Compound & Space group & Case & Method & Remark & Substitution energy [eV] \\
\hline
ZrPtS$_2$Se$_2$ & P$\bar{3}$m1 & point defect $\mathrm{As_{Se}}$, substituted fraction x = 1/8 & DFT (LDA) & doubtful: it includes the strain energy of another functional's geometry & 0.83 \\
BeZnSe$_2$ & Pna2$_1$ & point defect $\mathrm{Cl_{Se}}$ (site 1 of 2), substituted fraction x = 1/16 & hybrid DFT (HSE06) & - & 1.92 \\
Sc$_3$Ge$_2$ & R$\bar{3}$ & point defect $\mathrm{Ti_{Sc}}$ (13-fold site), substituted fraction x = 1/18 & BEEF-vdW & doubtful: it includes the strain energy of another functional's geometry & 0.51 \\
Si2N2O & Cmc21 & V substituting for Si, 1 in 16 & DFT (r2SCAN) & - & 1.79 \\
Rb2ThPbS4 & P2/m & Sn substituting for Pb, 1 in 4 & MS-B86bl & doubtful: it includes the strain energy of another functional's geometry & 0.37 \\
Ta5Si3 & Fmmm & Mn substituting for Si (10-fold site), 1 in 12 & hybrid DFT (HSE06) & doubtful: it includes the strain energy of another functional's geometry & 2.27 \\
B11 TiAg & P4/nmm & Sn substituting for Ag, 1 in 16 & r2SCAN+SOC & - & -0.15 \\
LaPt4Zn & F-43m & Ag substituting for Pt, 1 in 16 & r2SCAN+rVV10 & - & 0.94 \\